DFT results

According to r2SCAN, C₂NbU (space group R-3m, rhombohedral) has a cell volume (hexagonal axes, 12 atoms) of 156.5 Å³. According to r²SCAN+rVV10, Cd₄Se₅Zn (space group R3m, rhombohedral) has a cell volume (hexagonal axes) of 816.0 Å³ and a number of formula units Z of 3.